Nb4Au (Fmmm, no. 69) by r²SCAN+SOC => unit cell volume (Z = 4) 354.8 Å³
Er2NO (R-3m) by SevenNet-l3i5 (machine-learned potential) (remark: not the ground state) => unit cell volume (hexagonal axes, Z = 3) 165.1 Å³
titanium(II) chloride (Fmm2, no. 42) by optB88-vdW => unit cell volume (Z = 4) 232.6 Å³
SrZn2Si2N (Fmmm, no. 69) by HISS => unit cell volume (24 atoms) 411.8 Å³
18R-zinc monosulfide by rev-vdW-DF2 => unit cell volume (hexagonal axes, 36 atoms) 721.4 Å³
LaPdGaZn (R3m, no. 160) by PET-OMAD-S (machine-learned potential) => unit cell volume (hexagonal axes) 245.4 Å³, number of atoms in the cell 12
phosphorus(III) fluoride (Ama2, no. 40) by optB88-vdW => unit cell volume 271.7 Å³, number of formula units Z 4, volume per atom 16.98 Å³
Al4O4I3Br (Cm, no. 8) by SevenNet-0+D3(BJ) (machine-learned potential) => unit cell volume 448.4 Å³, number of formula units Z 2, volume per atom 18.68 Å³